SrTi2O5 in Pnma, (100) surface by r²SCAN → specific surface energy 0.8 J m⁻²